[learned potential, on a structure that it relaxed and DFT didn't] (0001)-oriented WRu3 surface (space group P-6m2): ML-potential ΔE_ads(CO) on the ML-relaxed, not DFT-relaxed, structure = -1.65 eV